DFT results

Calculations on Na$_2$RbTe$_4$ [C2/c, #15] with r2SCAN+rVV10 yield a distance between nearest tellurium atoms of 3.00 Å, a shortest Na–Te bond length of 3.19 Å and a shortest Rb–Te bond length of 3.69 Å.

With HSE06 with spin–orbit coupling, we obtain for conduction electrons in SnPtO$_4$ [I4$_1$md, #109] a (PF/τ)_max (300 K, abs(S) ≥ 100 μV/K) of 5.8 ×10¹⁰ W/(m K² s).

With r²SCAN, we obtain for Al$_4$Au$_5$ [Immm, #71] an interband ε$_2$ at 3 eV of 13 and an interband ε$_2$ at 5 eV of 4.4.

Calculations on Au$_2$Na$_3$RbSb$_2$ [Pm, #6] with r2SCAN+rVV10 yield an E$_{hull}$ of 39 meV atom⁻¹, a cohesive energy per atom of 2.67 eV/atom, a density of 5.82 g/cm3 and a formation energy E$_f$ calculated with spin–orbit coupling (SOC) of -0.480 eV/atom.